First-principles data

compound & space group & theory & result \\
\hline
orthorhombic Mg-Au compound Mg$_{5}$Au & Cmcm & r²SCAN & shear modulus G 21.5 GPa; E-modulus 55.7 GPa; lateral contraction ratio ν 0.30; ρ 4.15 g/cm3; bulk modulus under hydrostatic loading 43.3 GPa; universal elastic anisotropy index 1.6 \\
Cu (111)/KCl (001) (rock salt structure) & - & r2SCAN+rVV10 with HSE06 band edges & electron injection barrier 2.83 eV \\